- Na2Cu2Zr3S8 in C2/m: r²SCAN + spin-orbit coupling Eg (r2SCAN+SOC) 0.97 eV
- La3CuSnSe7 in P63: r²SCAN+rVV10 me* (∥ ab) 1.1 m0, effective mass of electrons along the crystallographic c axis 0.49 m0
- Sr8PdGa2 in C2/m: r²SCAN+rVV10 energy above the ground-state hull 60 meV per atom, E_coh 2.63 eV atom⁻¹, calculated density 3.43 g/cm^3
- C2H3ClCu2N4S in C2/c: r²SCAN+rVV10 electron effective mass 14.00 m0
- a-Mg0.8Ba0.2O/Ge interface: r²SCAN (remark: a learned potential made the glass; this method failed its lab check) dielectric film density 3.654 g/cm^3, gate dielectric optical permittivity ε_opt 3.071
- Co(SCN)2 in C2/m: r²SCAN+rVV10 closest C–N contact distance 1.17 angstrom, closest C–S contact distance 1.64 angstrom, closest Co–N contact distance 1.84 angstrom
- SrLaIn2 in P4/mmm: r²SCAN DOS at EF 0.60 per eV per atom
- La6As2P3S in C2/m: r²SCAN+rVV10 width of the hyperbolic region 0.00 eV, average interband dielectric loss factor ε″ over the 800–2500 nm band 1.2
- monoclinic gallium(III) sulfide, S_i center: r²SCAN with HSE06 band edges unpaired electron count at charge +2 0.00, unpaired electron count at charge +1 1, unpaired electron count at charge 0 0.00, unpaired electron count at charge -2 0.00
- SnAs3 in R-3m: r²SCAN Sn 5s PDOS at EF (states/eV/Sn atom) 0.13, Sn 5p PDOS at EF (states/eV/Sn atom) 0.22, As 4s PDOS at EF (states/eV/As atom) 0.021, As 4p PDOS at EF (states/eV/As atom) 0.15
- FeGa2Al6 in P-62m: LDA (remark: doubtful: it includes the strain energy of another functional's geometry) E_form -0.15 eV atom⁻¹
- FrLiZnPo2 in I-4m2, (100) surface, 9.1 Å film: HSE06 surface energy γ 0.24 J/m2
- P63/mmc NbSe2(0001) on Pnma TlF3(010): r²SCAN+rVV10 closest atomic contact across the interface 2.90 angstrom, interfacial dipole shift -1.84 eV
- chalcopyrite copper gallium sulfide in I-42d: revPBE+D3 bulk modulus K 87 GPa; vs measured: bulk modulus = 94 GPa (chalcopyrite)
- SrCa6Ag2 in C2/m: r²SCAN strontium electric field gradient (Vzz) -1.91 ×10²¹ V/m², EFG asymmetry parameter η at the Sr site 0.43, abs(CQ) for Sr 14.1 MHz, maximum strontium nuclear quadrupole resonance (NQR) frequency 2.31 MHz, silver electric field gradient (Vzz) 3.13 ×10²¹ V/m², EFG asymmetry parameter η at the Ag site 0.47
- ErCuS2 in Pnma, F_S center, site 4c at 0.3 0.25 0.26: r²SCAN with HSE06 band edges zero-phonon line for hole capture in charge state -1 2.13 eV, relaxation energy E_rel (hole capture, initial charge -1) 0.69 eV, average vibrational quantum for hole capture by a center of charge -1 24 meV, HR factor S, lower limit (h⁺ capture, charge state -1) 29.1, ΔEb (classical, nonradiative hole capture, q = -1) 0.74 eV, peak emission energy Eem for hole capture at charge -1 (if radiative) 1.43 eV